## V₃Rh₅ (Amm2)
r2SCAN results
E_f: -0.41 eV per atom

## Ti₇VN₈ (Fm3̄m)
r2SCAN results
E_f: -1.86 eV per atom